First-principles data

formula, space group, theory, remark, result
VW4GeSi9, I4mm, DFT-PBE, -, cell volume 410.8 Å³; number of formula units Z 2; volume per atom 13.69 Å³
Li6CoAl3, "P4/mmm, No. 123", DFT-PBE, -, unit cell volume (10 atoms) 162.4 Å³
Au5Cu, "P4/mmm, No. 123", EAM (force field), -, unit-cell volume 95.33 Å³; number of atoms in the cell 6
HfZrN2, P4/mmm, DFT-r2SCAN, -, unit cell volume 47.27 Å³; number of atoms in the cell 4
HfN, P63/mmc, DFT-r2SCAN, -, volume of the unit cell (Z = 2) 46.45 Å³
wurtzite indium arsenide, -, DFT-PBEsol, -, unit cell volume (4 atoms) 112.7 Å³; volume per atom 28.19 Å³
LaCm2N3, "C2/m, No. 12", DFT-r2SCAN, -, volume of the conventional unit cell 403.9 Å³; number of atoms in the cell 24
BaSrAl8, "C2/m, No. 12", PET-OMAD-S (machine-learned potential), -, unit cell volume 446.9 Å³; number of formula units Z 2; volume per atom 22.35 Å³
NaIrS2, P-3m1, DFT-PBEsol, -, unit cell volume (4 atoms) 71.14 Å³; volume per atom 17.78 Å³
Y2MgNi2, "Cmmm, No. 65", DFT-r2SCAN, -, cell volume V (Z = 2) 208.6 Å³
K3MnSe4, "I-43m, No. 217", DFT-r2SCAN, -, unit cell volume (16 atoms) 495.5 Å³
Rb3Nb2AsSe11, "Cc, No. 9", rev-vdW-DF2, -, unit cell volume 1971 Å³; number of formula units Z 4; volume per atom 28.99 Å³
BaAu4ZnIn, "I-4m2, No. 119", DFT (LDA), -, unit cell volume (Z = 2) 277.7 Å³
kyawthuite (bismuth antimonate), "C2/c, No. 15", DFT-r2SCAN, -, cell volume V (Z = 4) 316.1 Å³
LaYSb2, "P4/mmm, No. 123", PET-MAD-S 1.6 (machine-learned potential), -, cell volume (Z = 1) 130.5 Å³; volume per atom 32.64 Å³
Sn2Ge3, Imm2, SevenNet-l3i5 (machine-learned potential), -, cell volume V 562.0 Å³; number of formula units Z 4
La4N2Se3, "C2/c, No. 15", r2SCAN+rVV10, -, volume of the conventional unit cell 907.9 Å³; number of atoms in the cell 36
Ti4GaSn, "C2/m, No. 12", DFT-r2SCAN, -, conventional cell volume 206.4 Å³; number of atoms in the cell 12; volume per atom 17.20 Å³
Li4MgSi, "P6/mmm, No. 191", DFT-r2SCAN, -, unit cell volume 96.12 Å³; number of atoms in the cell 6; volume per atom 16.02 Å³
NiCo2Si, "Fm-3m, No. 225", DFT-PBEsol, -, unit cell volume 165.2 Å³; number of atoms in the cell 16
BaSr2S3, Immm, DFT-r2SCAN, -, conventional cell volume (Z = 2) 372.6 Å³
TaVN, P3m1, PET-OMat-S (machine-learned potential), -, conventional cell volume 36.51 Å³; number of formula units Z 1; volume per atom 12.17 Å³
MoSeTe, "R3m, No. 160", r2SCAN+rVV10, -, "conventional cell volume (hexagonal axes, 9 atoms) 208.3 Å³; volume per atom 23.15 Å³"
SnI4, I-42m, HSE06+D3, -, volume of the conventional unit cell 515.8 Å³; number of atoms in the cell 10
NbWGeC3, "P3m1, No. 156", HISS+SOC, -, volume of the unit cell 76.27 Å³; number of atoms in the cell 6
Mg5SSe4, "I-4, No. 82", DFT (LDA), -, unit cell volume 505.4 Å³; number of formula units Z 2
RuP3, "P-1, No. 2", r2SCAN+rVV10, -, volume of the unit cell 242.4 Å³; number of formula units Z 4; volume per atom 15.15 Å³
NdRh6PbB2, "Fm-3m, No. 225", DFT-r2SCAN, -, volume of the conventional unit cell 590.8 Å³; number of atoms in the cell 40
TlAg2SiTe4, "I-42m, No. 121", DFT-r2SCAN, -, unit cell volume (Z = 2) 492.5 Å³; volume per atom 30.78 Å³
alpha-diniobium carbide, "Pnma, No. 62", vdW-DF-cx, -, cell volume (Z = 4) 166.1 Å³
PbCdSSe, "P3m1, No. 156", PET-OMat-S (machine-learned potential), -, unit cell volume 132.5 Å³; number of atoms in the cell 4; volume per atom 33.13 Å³
Sc2CrN3, "C2/m, No. 12", DFT-HSE06, doubtful: the cell isn't fully relaxed, unit-cell volume 126.2 Å³; number of atoms in the cell 12